DD-r2SCANH run on KNaLi2S2 [P4mm, no. 99] finished: calculated band gap = 4.78 eV
hybrid DFT (HSE06) run on AgCrOF4 [P-1, no. 2] finished: calculated gap of one spin = 5.52 eV
DFT (r2SCAN) run on tin telluride [Pnma, no. 62] finished: density = 6.07 g/cm³, energy above competing phases = 10 meV/atom, cohesive energy = 3.02 eV/atom [observed: SnTe (Fm-3m): density 6.48 g/cm³, cohesive energy 568 kJ/mol (heats of formation)]
hybrid DFT (HSE06) run on Y6AlGaN2 [Fm-3m, no. 225], +2.25% [110]/[001] shear strain finished: lowest optical phonon at the zone centre (negative if imaginary) = 49.87 cm⁻¹
DFT-PBEsol run on Mg2Au3Zn3 [Amm2, no. 38] finished: formation energy = -0.30 eV per atom
r2SCAN+rVV10 run on CsSiB2 [I4/mmm, no. 139] finished: density = 3.61 g/cm³, energy above competing phases = 105 meV/atom, cohesive energy = 4.54 eV/atom
r2SCAN+U, scaled to measurement run on Mg2ZnS3 [Cmc2_1, no. 36] finished: energy of Mn²⁺'s emission from r2SCAN+U = 2.36 eV
r2SCAN+rVV10 shifted to the HSE06 gap run on potassium tetrabromopalladate(II) [P4/mmm, no. 123] finished: refractive index at long wavelengths = 1.83, electronic permittivity = 3.36, refractive index at 589 nm = 1.90, birefringence at long wavelengths = 0.268, birefringence at 589 nm = 0.332, onset of direct absorption at 1 per μm = 3.48 eV
hybrid DFT (HSE06) run on NiPtSbO6 [P4_2nm, no. 102] finished: calculated least direct gap = 0.67 eV
r2SCAN+rVV10 run on Rb2In2As2O [C2/m] finished: calculated least direct gap = 1.28 eV
DFT-PBEsol run on MoRhCu [Imm2, no. 44] (remark: without LO-TO splitting) finished: highest zone-center phonon frequency = 248 cm⁻¹
r2SCAN+rVV10 run on YHg2Te [Cmcm, no. 63], (0 1 0) surface plane finished: surface energy = 0.67 J/m²